Computed values

With r²SCAN+rVV10, we obtain for BaMo6Te3S3 in P-6 a cell volume V of 308.9 Å³ and a number of formula units Z of 1.